Within DFT-PBEsol, orthorhombic Cu5Ti3 [Cmmm, no. 65] is found to have a heat of formation of 0.00 eV/atom.
tetragonal CoMn4Ru3 [P4/mmm, no. 123] was studied in DFT (r2SCAN), where its principal component of the electric field gradient at the cobalt site equals 0.61 ×10²¹ V/m², its EFG asymmetry (Co) equals 0.00, its Co NQCC (absolute value) equals 6.17 MHz and its highest Co NQR frequency equals 1.32 MHz.
The (101) surface of LuAu4 [I4/m] (10.5 Å film) was studied in hybrid DFT (HSE06), where its density of electronic states g(E) within roughly 0.2 eV on either side of the Fermi level equals 0.282 states/eV per atom.
Within r2SCAN+rVV10, trigonal Br2ClFr3 [P-3m1, no. 164] is found to have an energy above the convex hull of 54 meV atom⁻¹, a ρ of 4.99 g/cm^3 and a ΔEf with SOC of -2.031 eV/atom.
Within r2SCAN shifted to the HSE06 gap, Gd5AgS8 [I-4] is found to have an ordinary refractive index at 589 nm of 2.93 and a refractive index n in the crystallographic c direction at λ = 589 nm of 2.90.
Within DFT (LDA), LiBa2NS [P4/mmm] is found to have a lowest optical phonon frequency at Γ (imaginary shown as negative) of -43.27 cm⁻¹.
tetragonal Ac2HNTe [I-4m2, no. 119] was studied in r2SCAN shifted to the HSE06 gap with spin–orbit coupling, where its ordinary refractive index at 589 nm equals 2.87 and its refractive index n in the crystallographic c direction at λ = 589 nm equals 2.86.
Experiment gives GaRh (Pm-3m) a = 3.01 Å (CsCl type). CsCl-type GaRh was studied in DFT-PBE, where its a-axis lattice constant equals 3.038 Å.
A neutral V_{La} center (17-fold site) in orthorhombic Ga3La4Ni [Pmm2, no. 25] (32-site supercell, all Δμ = 0 relative to the elemental phases) was studied in DFT-PBEsol, where its formation energy equals 2.67 eV.
orthorhombic La2O5Zn2 [Pnma, no. 62] was studied in DFT (r2SCAN), where its elongation of the equilibrium morphology equals 1.081, its flatness of the Wulff construction equals 1.16, its proportion of the equilibrium particle surface occupied by the dominant facet type equals 42 %, its mean specific surface energy of the Wulff polyhedron equals 1.00 J/m2, its formation energy ΔEf for a 5 nm crystallite equals -2.607 eV/atom and its sphericity Ψ of the equilibrium particle shape equals 0.91.
tetragonal EuGa3Mg [I-4m2, no. 119] was studied in DFT (r2SCAN), where its Mg NQCC (absolute value) equals 6.78 MHz and its highest Mg NQR frequency equals 2.03 MHz.
La3SiO2N3 [Fmm2] was studied in DFT (r2SCAN) (remark: signs depend on the cell's orientation), where its ionic contribution to the Pockels coefficient r33 equals -4.95 pm/V, its ionic contribution to the Pockels coefficient r13 equals -2.26 pm/V, its ionic contribution to the Pockels coefficient r23 equals -2.05 pm/V, its ionic contribution to the Pockels coefficient r42 equals -1.70 pm/V and its ionic contribution to the Pockels coefficient r51 equals -1.54 pm/V.
triclinic O8TiV3 [P1, no. 1] was studied in r2SCAN+U shifted to the HSE06 gap, where its theoretical excess of the optical onset over the energy gap equals 0.47 eV, its absorption threshold for vertical transitions at α = 10 μm⁻¹ equals 2.40 eV, its direct optical absorption coefficient α at λ = 589 nm equals 0.00 per μm and its ideal solar cell efficiency η (thickness L = 0.5 μm, direct absorption) equals 11.7 %.
cubic CGaSc3 [Pm-3m, no. 221] was studied in HSE06 with spin–orbit coupling, where its undoped Seebeck coefficient at room temperature equals -32 μV K⁻¹, its undoped Seebeck coefficient at 600 K equals -26 μV K⁻¹ and its undoped Seebeck coefficient at 900 K equals -11 μV K⁻¹.
Within rev-vdW-DF2, trigonal Ba2S3Sr [P-3m1, no. 164] (remark: without LO-TO splitting) is found to have a highest-frequency Γ mode without LO–TO splitting of 248 cm⁻¹.
Within DFT (r2SCAN), Y2Ni3P [Fmmm] is found to have a density of states at the Fermi level of 0.46 per eV per atom.